Within r2SCAN, the (010) surface of Li2Sn(OH)6 (P21/c) (ending in H over half a plane of Li2O4H2, H, O and Sn, from the bulk band edges) is found to have a surface IP of 6.57 eV. Ba3SrHf4O12 (Amm2) (+2.4% biaxial strain in the (001) plane) was studied in PBEsol (remark: without LO-TO splitting), where its highest phonon wavenumber at q = 0 (without LO–TO splitting) equals 790 1/cm. Within r2SCAN+rVV10, C₄H₄CuN₃O₃ (Pnma) is found to have an elastic stiffness C44 of 4.0 GPa, an elastic stiffness C55 of 10.6 GPa and an elastic stiffness C66 of 10.5 GPa. caledonite Pb₅Cu₂(CO₃)(SO₄)₃(OH)₆ was studied in r2SCAN+U+rVV10, where its θ_CW equals -9.2 K. Within r2SCAN, Ba₂AgGa₃Ge₄ (P-4m2) is found to have an unscreened Drude plasma energy of 4.46 eV, a lowest unscreened intraband plasma energy over electric-field directions of 1.45 eV, a lowest-energy plasmon of 12.17 eV, a percentage of solar radiation absorbed by an opaque slab of 42 %, a visible transmittance T_vis at a film thickness of 10 nm of 21 % and a hyperbolic bandwidth of 0.31 eV. the Pt₂Al₃Si(301) surface (Pmma) was studied in r2SCAN, where its specific surface energy equals 1.41 J m⁻². CuMg₂InS₄ (I-42m) was studied in r2SCAN, where its Bader volume averaged over Cu sites equals 14.7 Å³, its Bader volume averaged over Mg sites equals 6.3 Å³, its Bader volume averaged over In sites equals 18.9 Å³ and its Bader volume averaged over S sites equals 32.3 Å³. the Mg₂Ni₃Pt(20-25) surface (R-3m) was studied in r2SCAN, where its specific surface energy equals 1.79 J m⁻². A C_N center (site 1 of 5) in InAl₅N₅As (P3m1) (1 in 15) was studied in PBEsol (remark: doubtful), where its substitutional energy equals 2.05 eV. Within HSEsol, the (001) surface of YCu3P2 (C2/m) (12.7 Å film) is found to have an average DOS within approximately ±0.2 eV of the Fermi level of 0.139 states/eV per atom. Ga2SbSe (R-3m) was studied in mBEEF, where its E_form equals -0.07 eV/atom. A Pd_Si center in orthorhombic platinum monosilicide (1 in 16) was studied in MS0, where its average DOS within approximately ±0.4 eV of the Fermi level equals 0.217 states/eV per atom. Ir at infinite dilution in Ta₃AlC₂ (P6₃/mmc) was studied in r2SCAN (remark: it replaces Al; with a chemical potential of -0.37 eV for the replaced atom), where its solution energy E_sol (elemental solute reference) equals 0.50 eV. A V_Sn center in Al₂Sn(BO₃)₂F₂ (I4₁/amd) was studied in HSE06 (remark: further charges may be stable), where its trap level E_t − E_v (−1/−2) equals 1.14 eV and its trap depth E_c − E_t (−1/−2) equals 4.19 eV. V3Cr2Ru (P4/mmm) was studied in r2SCAN, where its absorption cross section per particle volume (C_abs/V) for a small sphere immersed in water, 400 to 700 nm equals 6.8 μm²/μm³ and its absorption cross section per particle volume (C_abs/V) for a small sphere immersed in water, 700 to 1350 nm equals 3.5 μm²/μm³. Cr₂Ir₃Pt₃ (Fmmm) (on the lattice of Cr2Co3Ir3) was studied in HSE06 (remark: doubtful: it relaxed to a cell whose proportions differ from the given one's by over 8%), where its net magnetic moment μ equals 0.58 μ_B/atom.